Simulation summary

## Sr₂CuO₂I [R-3m], (0001) biaxial strain, ε = -1.6%
GGA-PBEsol results
average volume per atom: 22.7 A^3/atom

## LaScPt2Zn [I-4m2], -1.5% biaxial strain in the (001) plane
PET-OMAD-S (machine-learned potential) results
lowest zone-center optical phonon frequency (negative if imaginary): 71.91 cm-1

## Gd₃Lu₅O₁₂ [P1]
r²SCAN results
convex hull distance ΔE_hull: 9 meV atom⁻¹
E_coh: 7.19 eV/atom
ρ_calc: 8.76 g/cc

## ZrSi₂ [Cmcm]
GGA-PBEsol results
K0: 136 GPa